Ti4Pd2Pt3 [C2/m, no. 12]
functional: r²SCAN
maximum sphere-projected spin moment: 0.57 μB

CuAs2O6 [C2/c]
functional: r2SCAN+U
maximum sphere-projected spin moment: 0.77 μB

Ti4O7 [C2/m, no. 12]
functional: r2SCAN+U
maximum sphere-projected spin moment: 0.70 μB

Na2MnZr2S6 [C2/m, no. 12]
functional: r²SCAN
maximum sphere-projected spin moment: 4.35 μB